Calculated properties

Sc10Sb3Te3 (P-62m), Bi substituting for Sc (Bi(Sc)) (next to 3 Sb, 2 Sc and 3 Te), 1 of 20 replaced; r2SCAN+SOC; DOS within ~0.4 eV of EF: 0.759 states/eV per atom